Computed values

When Ti5NiSb2 (titanium nickel antimonide) in I4/mcm is calculated with r²SCAN, the worst-axis ρ0λ is 32.1 ×10⁻¹⁶ Ω m² and the spin polarization P of the electric current is 1 %.

When La7Ru4C9 (lanthanum ruthenium carbide) in C2/m is calculated with r²SCAN, the worst-axis ρ0λ is 59.0 ×10⁻¹⁶ Ω m².

We ran r2SCAN+rVV10 on Sm3Bi7 intermetallic in Immm and found that its worst-axis ρ0λ is 47.7 ×10⁻¹⁶ Ω m².

When ScHfCoSi2 (scandium hafnium cobalt silicide) in C2/m is calculated with r²SCAN, the worst-axis ρ0λ is 38.9 ×10⁻¹⁶ Ω m² and the spin polarization P of the electric current is 19 %.

We ran r²SCAN on La2Mo2C3 (lanthanum molybdenum carbide) in C2/m and found that its worst-axis ρ0λ is 38.7 ×10⁻¹⁶ Ω m².

When La2Rh4Ge3Sb in P-4m2 is calculated with r²SCAN, the worst-axis ρ0λ is 47.0 ×10⁻¹⁶ Ω m².

We ran r²SCAN on Mg2Pt3Sn2 in R3m and found that its worst-axis ρ0λ is 16.1 ×10⁻¹⁶ Ω m².

When La4Al3O10 in I4/mmm is calculated with r²SCAN, the worst-axis ρ0λ is 824 ×10⁻¹⁶ Ω m².